DFT results

Na4CuI5 (space group Immm) by PET-OMat-S (machine-learned potential) -> cell volume V 642.7 Å³, number of atoms in the cell 20
rhombohedral sodium bismuth disulfide (space group R3̄m, #166) by PET-OMat-S (machine-learned potential) -> unit cell volume (hexagonal axes) 292.9 Å³, number of atoms in the cell 12, volume per atom 24.41 Å³
Mo2Ge (space group P-31m) by r²SCAN (remark: doubtful: it relaxed to a cell whose proportions differ from the given one's by over 8%) -> cell volume 167.2 Å³, number of atoms in the cell 9, volume per atom 18.58 Å³
Li2Ga2Se3Te (space group C2) by PET-MAD-S 1.6 (machine-learned potential) -> cell volume 398.8 Å³, number of formula units Z 2
orthorhombic HgP₂ (space group Pna2₁, #33) by PET-OMat-S+D3(BJ) (machine-learned potential) -> unit cell volume (12 atoms) 273.7 Å³
WCo2Zn (space group P4/mmm) by DFT-LDA -> volume of the conventional unit cell (4 atoms) 46.98 Å³
orthorhombic ordered W₀.₆Mo₀.₄ (space group Fmmm, #69) by GGA-PBE -> cell volume V 320.5 Å³, number of atoms in the cell 20
hexagonal La₃CuGeS₇ (space group P6₃, #173) by r²SCAN -> volume of the unit cell (Z = 2) 550.6 Å³
trigonal Zr₂P₂S (space group P3̄m1, #164) by r2SCAN+rVV10 -> conventional cell volume (Z = 1) 96.71 Å³, volume per atom 19.34 Å³
monoclinic In₃BSbPAs₂ (space group Cm, #8) by HISS -> cell volume 392.4 Å³, number of atoms in the cell 16
ZnI2 (space group P-4m2) by r²SCAN -> unit cell volume 115.0 Å³, number of formula units Z 1
K2Na3CuSb2 (space group R3m) by PBE+D3(BJ) -> unit cell volume (hexagonal axes) 679.8 Å³, number of formula units Z 3
orthorhombic ZnSi₂O₅ (space group Cmcm, #63) by rigid-ion Morse (force field) (remark: doubtful: it relaxed to a cell whose proportions differ from the given one's by over 8%) -> unit cell volume (32 atoms) 319.3 Å³
BaCu2SnGe (space group I4mm) by HSE -> conventional cell volume 221.8 Å³, number of atoms in the cell 10, volume per atom 22.18 Å³
In4PAs3 (space group P-43m) by rSCAN -> volume of the unit cell 220.9 Å³, number of formula units Z 1
orthorhombic Pb₄S₃Se (space group Pmmm, #47) by r²SCAN -> volume of the unit cell 219.0 Å³, number of formula units Z 1
Tl2TiF6 (space group P-3m1) by r²SCAN -> volume of the conventional unit cell 145.2 Å³, number of atoms in the cell 9, volume per atom 16.13 Å³
rhombohedral scandium sesquitelluride (space group R3̄c, #167) by HSE -> unit cell volume (hexagonal axes, Z = 6) 910.0 Å³
trigonal In₂Te (space group P3̄m1, #164) by GGA-PBEsol -> volume of the conventional unit cell 88.79 Å³, number of atoms in the cell 3
monoclinic Y₂O₂(O₂) (space group C2/m, #12) by r2SCANh -> unit-cell volume (Z = 2) 153.5 Å³
tetragonal FeCo₂Ni (space group P4/mmm, #123) by MEAM (force field) -> unit cell volume 45.21 Å³, number of atoms in the cell 4
tetragonal CeB₂C₂ (space group I4/mcm, #140) by r²SCAN -> unit cell volume 222.4 Å³, number of formula units Z 4, volume per atom 11.12 Å³
triclinic Ba₄AsP₁₁ (space group P1, #1) by optB88-vdW -> conventional cell volume 420.9 Å³, number of formula units Z 1, volume per atom 26.31 Å³
monoclinic BaAu₄As₂ (space group C2/m, #12) by MACE-MPA-0 (machine-learned potential) -> unit cell volume 359.0 Å³, number of atoms in the cell 14